Computed values

trigonal ordered PbGe0.25Si1.75 (space group #156)
functional: r2SCAN
remark: doubtful: the cell's symmetry or starting geometry may have kept it from a lower structure
unit cell volume: 315.5 Å³
number of atoms in the cell: 12

Ag3InGa2Se6 (space group I-4)
functional: HSE06
unit cell volume: 1256 Å³
number of formula units Z: 4

orthorhombic YNi5Ge3 (space group #62)
functional: r2SCAN
unit cell volume: 492.5 Å³
number of atoms in the cell: 36

rutile vanadium dioxide (space group #136)
functional: PBE
unit cell volume (6 atoms): 59.85 Å³

orthorhombic Ca6PtAu5 (space group #65)
functional: r2SCAN
unit cell volume (Z = 2): 550.6 Å³

rock-salt AgCl (space group Fm-3m)
functional: LAK
unit cell volume: 183.4 Å³
number of atoms in the cell: 8

cubic Ca3Co4Ge4 (space group #217)
functional: r2SCAN
unit cell volume (22 atoms): 385.9 Å³

tetragonal RbK4CuO2Te (space group #123)
functional: r2SCAN
unit cell volume (9 atoms): 265.8 Å³
volume per atom: 29.54 Å³

cubic MnCoNiMg (space group #216)
functional: WC
unit cell volume (Z = 4): 193.9 Å³

double perovskite Ba2ZnReO6
functional: PET-OMat-S (machine-learned potential)
unit cell volume (40 atoms): 553.3 Å³

monoclinic Na3La2ScTe6 (space group #12)
functional: r²SCAN+rVV10
unit cell volume (24 atoms): 774.7 Å³

trigonal Rb2PtC2 (space group #164)
functional: PET-OMat-S+D3(BJ) (machine-learned potential)
unit cell volume: 130.0 Å³
number of formula units Z: 1

orthorhombic PdBe (space group #62)
functional: r2SCAN
unit cell volume: 89.28 Å³
number of atoms in the cell: 8

orthorhombic FeNi3 (space group #69)
functional: r2SCAN
unit cell volume: 346.8 Å³
number of formula units Z: 8

monoclinic Y8Ag2In (space group #12)
functional: r2SCAN
unit cell volume: 636.0 Å³
number of formula units Z: 2

orthorhombic Dy2Mn2BeB7 (space group #26)
functional: r2SCAN
unit cell volume (24 atoms): 239.5 Å³